r²SCAN with HSE06 band edges gives a Ba vacancy defect (Vac_Ba) in orthorhombic BaTi2O5 (Pnma) (in the growth that favours it most) a defect formation energy with E_F halfway between the VBM and CBM of 2.30 eV.
r²SCAN predicts that orthorhombic KNaP3 (Fmmm) has a ΔE_hull of 23 meV/atom, a cohesive energy of 2.92 eV per atom and a density ρ of 2.09 g cm⁻³.